{"compound": "MgZr(BO3)2", "space_group": "R-3", "method": "r2SCAN, harmonic, at constant volume", "harmonic phonon specific heat Cph at 298 K using the r2SCAN functional [J/(mol K)]": 155}
{"compound": "Pr5Ru3Al2", "space_group": "I213", "method": "r2SCAN", "energy above the convex hull [meV atom⁻¹]": 3, "electronic DOS g(EF) [per eV per atom]": 0.61, "bare electronic specific heat coefficient γ [mJ/(mol K²)]": 14.3, "ρ_calc [g/cm^3]": 7.23}
{"compound": "NiZr2Te4", "space_group": "Cm", "method": "r2SCAN+rVV10", "energy above the convex hull [meV atom⁻¹]": 26, "cohesion energy [eV/atom]": 4.73, "electronic DOS g(EF) [per eV per atom]": 0.14, "bare electronic specific heat coefficient γ [mJ/(mol K²)]": 2.24, "ρ_calc [g/cm^3]": 6.85, "formation energy per atom including spin-orbit coupling [eV/atom]": -0.882}
{"compound": "RhPt2Mg3", "space_group": "P4/mmm", "method": "PBEsol+DMFT", "linear specific heat coefficient γ [mJ/(mol K²)]": 4.146}
{"compound": "V4Cr2Ga3C3", "space_group": "C2/c", "method": "r2SCAN", "energy above the convex hull [meV atom⁻¹]": 25, "cohesion energy [eV/atom]": 5.17, "electronic DOS g(EF) [per eV per atom]": 0.43, "bare electronic specific heat coefficient γ [mJ/(mol K²)]": 12.1, "ρ_calc [g/cm^3]": 6.53}
{"compound": "Na5Ca2SF2", "space_group": "P-3m1", "method": "r2SCAN, harmonic", "ω_upper/ω_lower of the lowest phonon gap (r2SCAN, 1 if none)": 1, "vibrational zero-point energy at the r²SCAN level [meV atom⁻¹]": 28.2, "r2SCAN vibrational entropy at 298 K [J/(mol K)]": 365}
{"compound": "Ti3NbC", "space_group": "C2/m", "method": "r2SCAN, harmonic", "r2SCAN vibrational entropy at 298 K [J/(mol K)]": 123.0, "maximum Γ-point phonon frequency ω_max (r²SCAN, no non-analytic term correction) [1/cm]": 641, "r2SCAN imaginary soft-mode frequency (most negative value, 0 if none) [1/cm]": 0, "minimum optical phonon frequency at q = 0 (r2SCAN, imaginary given as negative) [1/cm]": 105, "⟨ωph⟩ (r2SCAN) [1/cm]": 272, "vibrational zero-point energy at the r²SCAN level [meV atom⁻¹]": 50.5}
{"compound": "La2Pd2Al", "space_group": "P4/mbm", "method": "r2SCAN", "energy above the convex hull [meV atom⁻¹]": 55, "cohesion energy [eV/atom]": 4.72, "electronic DOS g(EF) [per eV per atom]": 0.63, "bare electronic specific heat coefficient γ [mJ/(mol K²)]": 7.35, "ρ_calc [g/cm^3]": 7.20}
{"compound": "Ca2Pt2Al", "space_group": "Immm", "method": "r2SCAN", "energy above the convex hull [meV atom⁻¹]": 18, "cohesion energy [eV/atom]": 4.89, "electronic DOS g(EF) [per eV per atom]": 0.38, "bare electronic specific heat coefficient γ [mJ/(mol K²)]": 4.50, "ρ_calc [g/cm^3]": 7.78, "formation energy per atom including spin-orbit coupling [eV/atom]": -1.043}
{"compound": "Pt2Ag4Au5", "space_group": "C2/m", "method": "r2SCAN", "energy above the convex hull [meV atom⁻¹]": 19, "cohesion energy [eV/atom]": 3.68, "electronic DOS g(EF) [per eV per atom]": 0.33, "bare electronic specific heat coefficient γ [mJ/(mol K²)]": 8.5, "ρ_calc [g/cm^3]": 16.13, "formation energy per atom including spin-orbit coupling [eV/atom]": -0.046}
{"compound": "MoW2Se3Te3", "space_group": "P3m1", "method": "PBEsol+DMFT", "linear specific heat coefficient γ [mJ/(mol K²)]": 6.912}
{"compound": "CaTiRuO6", "space_group": "P-3", "method": "r2SCAN", "energy above the convex hull [meV atom⁻¹]": 75, "cohesion energy [eV/atom]": 5.62, "electronic DOS g(EF) [per eV per atom]": 0.46, "bare electronic specific heat coefficient γ [mJ/(mol K²)]": 9.81, "ρ_calc [g/cm^3]": 4.21}